[DFT (r2SCAN)] trigonal CaPdIrO6 (P-31c, #163): entropy of lattice vibrations at 50 K = 11.7 J/(mol K), entropy of lattice vibrations at 100 K = 40.5 J/(mol K), entropy of lattice vibrations at 200 K = 106.2 J/(mol K), entropy of lattice vibrations at 298 K = 164.7 J/(mol K), entropy of lattice vibrations at 600 K = 297.9 J/(mol K), entropy of lattice vibrations at 1000 K = 406.8 J/(mol K)
[DFT (r2SCAN)] tetragonal La2RuIr3Si4 (P-4m2, #115): formation energy relative to the convex hull = 37 meV per atom, cohesion energy = 6.48 eV/atom, DOS at the Fermi level = 0.49 per eV per atom, unrenormalised electronic heat capacity coefficient = 11.6 mJ/(mol K²), ρ = 10.07 g cm⁻³, formation enthalpy with spin-orbit coupling = -1.055 eV/atom
[PBEsol+DMFT] orthorhombic MgRuO4 (Pnc2, #30), +1.6% biaxial (001) strain at constant perpendicular cell length: electronic specific-heat coefficient γ = 11.172 mJ/(mol K²)
[DFT (r2SCAN)] tetragonal Ca4PdAg (P4/mcc, #124): formation energy relative to the convex hull = 33 meV per atom, cohesion energy = 2.91 eV/atom, DOS at the Fermi level = 0.63 per eV per atom, unrenormalised electronic heat capacity coefficient = 8.88 mJ/(mol K²), ρ = 3.53 g cm⁻³
[r²SCAN, harmonic, at constant volume] cubic Rb2WO3(TeO3) (P2_13, #198): C_V(298 K) from r2SCAN harmonic phonons = 201 J/(mol K)
[r²SCAN+U] RbNp2Cl8 (P-1): formation energy relative to the convex hull = 25 meV per atom, DOS at the Fermi level = 0.45 per eV per atom, unrenormalised electronic heat capacity coefficient = 11.7 mJ/(mol K²), ρ = 4.79 g cm⁻³, DOS(E_F) (with SOC) = 0.54 per eV per atom
[r²SCAN+rVV10] rhombohedral Tl3BiSe4 (R-3m, #166): formation energy relative to the convex hull = 19 meV per atom, cohesion energy = 2.97 eV/atom, DOS at the Fermi level = 0.03 per eV per atom, unrenormalised electronic heat capacity coefficient = 0.48 mJ/(mol K²), ρ = 8.31 g cm⁻³, formation enthalpy with spin-orbit coupling = -0.346 eV/atom
[DFT (r2SCAN)] orthorhombic Pd14PtBi (Amm2, #38): formation energy relative to the convex hull = 40 meV per atom, cohesion energy = 4.13 eV/atom, DOS at the Fermi level = 1.34 per eV per atom, unrenormalised electronic heat capacity coefficient = 50.6 mJ/(mol K²), ρ = 12.66 g cm⁻³, formation enthalpy with spin-orbit coupling = -0.027 eV/atom
[DFT (r2SCAN)] tetragonal TiCuSi2 (I4/mmm, #139): formation energy relative to the convex hull = 96 meV per atom, cohesion energy = 4.82 eV/atom, DOS at the Fermi level = 0.35 per eV per atom, unrenormalised electronic heat capacity coefficient = 3.24 mJ/(mol K²), ρ = 5.07 g cm⁻³
[DFT (r2SCAN)] BaMgMnS3 (Cmcm): isochoric molar heat capacity at 50 K = 40.8 J/(mol K), isochoric molar heat capacity at 100 K = 88.2 J/(mol K), isochoric molar heat capacity at 200 K = 127.2 J/(mol K), isochoric molar heat capacity at 298 K = 138.6 J/(mol K), isochoric molar heat capacity at 600 K = 147.0 J/(mol K), isochoric molar heat capacity at 1000 K = 148.8 J/(mol K)
[PBEsol+DMFT] β-Nb2N (P-31m): electronic specific-heat coefficient γ = 2.940 mJ/(mol K²)
[PBEsol+DMFT] tetragonal ordered TiIn0.5Al0.5 (P4/mmm, #123): electronic specific-heat coefficient γ = 5.910 mJ/(mol K²)